Computed values

With r2SCAN+D3(BJ), we obtain for ordered Mg0.25Cd0.75S0.75Se0.25 (Cm, monoclinic) an average electron effective mass of 0.18 m₀.
With HSE, we obtain for TlSr3 (P4/mmm, tetragonal) (in the unit cell of Sr3Al) a theoretical VBM–CBM gap of 0.0 eV.
With r2SCAN+rVV10, we obtain for InHgRbI2 (C2/m, monoclinic) a 5p-projected electron count per In site in the occupied bands of 1.4, a 5p-projected electron count per I site in the occupied bands of 5.5 and an occupied I 5p band center relative to the valence band maximum of -2.33 eV.
Calculations on the (110) surface of WN (Pm-3m) (9.6 Å film) with r²SCAN yield a vacuum work function of 3.6 eV. In the lab, WN (phase not stated) shows a work function of 5 eV (capacitor top electrode material).
Calculations on Ti2MoNi (P4/mmm) with r²SCAN yield an ε1 at 633 nm of 2.0 and an absorptive part ε2 of the complex permittivity for 633 nm light of 35.
With r²SCAN, we obtain for NiMoW2B3 (Cmcm, orthorhombic) a Drude plasma energy ħΩ_p of 4.05 eV, a root-mean-square Fermi velocity of 4.71 ×10⁵ m/s, a ρ0 × λ of 15.2 ×10⁻¹⁶ Ω m², a lowest plasma frequency ωp of 3.78 eV, a largest intraband plasma frequency of 4.23 eV and a figure of merit ρλ along the optimal transport axis of 13.8 ×10⁻¹⁶ Ω m².
With r²SCAN, we obtain for AlPtNiSc (F-43m, cubic) a DOS at EF of 0.34 per eV per atom.
Calculations on SrBON (P21/c, monoclinic) with r²SCAN yield a 2p-projected electron count per B site in the occupied bands of 1.2, an occupied B 2p band center relative to the valence band maximum of -4.09 eV, a 2p-projected electron count per O site in the occupied bands of 5.1, an occupied O 2p band center relative to the valence band maximum of -3.02 eV, a 2p-projected electron count per N site in the occupied bands of 4.4 and an occupied N 2p band center relative to the valence band maximum of -2.21 eV.
With r²SCAN, we obtain for Ba2CaB2O6 (C2/m, monoclinic) (temp. 600 K) a κ_lat of 1.4 W/mK, a lattice thermal conductivity without isotope scattering of 1.4 W/mK, a lattice thermal conductivity at a crystallite size of 100 nm of 1.3 W/mK, a lattice thermal diffusivity of 0.55 mm²/s, a CV per unit volume of 2.62 MJ/(m³ K) and a heat-capacity-weighted anharmonic linewidth (% of frequency) of 6.8.
Calculations on PbLiRb2Br5 (Cmc21, orthorhombic) with r2SCAN+rVV10 yield an electron effective mass me* along the a direction of 0.31 m₀ and a me* along c of 1.9 m₀.
Calculations on V2O5 (P21/c) with r2SCAN+rVV10 shifted to the HSE06 gap yield a refractive index nb at 589 nm of 2.41, a refractive index at 52° from [001] at a wavelength of 589 nm of 2.46 and an index of refraction at 589 nm along a principal axis tilted 29° from a of 2.59. Measurements on V2O5 (Pmmn) find a refractive index of 2.42.
With GGA-PBEsol, we obtain for HfGeO4 (Cmmm, orthorhombic) a hole effective mass (harmonic mean over directions) of 1.647 m₀, a polycrystalline shear modulus in the Voigt-Reuss-Hill approximation of 114.2 GPa, a Hill Young's modulus EH of 293.3 GPa, a νH of 0.284 and a longitudinal acoustic velocity (polycrystalline average) of 6.904 km/s.
With r2SCAN+SOC, we obtain for CuGaTeS (Cc) (remark: The undoped crystal's own electrons and holes change the coefficient by 10 μV/K or more up to 10¹⁸ per cm³ at 900 K, and the second set's often at heavier doping and lower temperature too. Those values hang on the gap, and on giving electrons and holes the same relaxation time. r2SCAN usually makes a gap too narrow. HSE06 gives these bands a gap of 1.55 eV) an intrinsic Seebeck coefficient along the direction of highest electrical conductivity at 600 K of -557 μV/K, an intrinsic Seebeck coefficient along the direction of highest electrical conductivity at 900 K of -429 μV/K, a zero-doping Seebeck coefficient at 600 K in the second most conductive principal direction of -373 μV/K, a zero-doping Seebeck coefficient at 900 K in the second most conductive principal direction of -358 μV/K, a 600 K undoped thermopower along the axis of third-highest σ of -524 μV/K and a 900 K undoped thermopower along the axis of third-highest σ of -219 μV/K.
Calculations on C14 Laves phase Re2Y with r²SCAN yield a zz component of the Y electric-field-gradient tensor in its principal axis system of 0.60 ×10²¹ V/m² and an Y-site field-gradient asymmetry parameter of 0.00.
Calculations on BiSc2KO6 (R3, rhombohedral) (at 8 GPa) with r²SCAN yield a lattice constant a of 5.511 Å, a unit-cell parameter c of 14.54 Å, a density ρ of 5.652 g/cm³, a mean nearest-neighbour (NN) spacing of 2.088 Å and a mean K-site bond distance (CN = 6) of 2.634 Å.
Calculations on the (311) surface of L12 AlNi3 (film thickness 5.3 Å) with r²SCAN (remark: doubtful: it includes the strain energy of another functional's geometry) yield a γ_surf of 2.6 J m⁻².